Calculations on Ni3Sn co-doped with Zn (9 of 18 Ni sites) and Bi (3 of 6 Sn sites) with r2SCAN meta-GGA (remark: it fails the test of stability) yield an excess volume relative to the pure elements of -9.30 %, a ΔfH of -0.0241 eV/atom and a signed distance to the convex hull of competing phases (negative if stable) of 0.1870 eV/atom.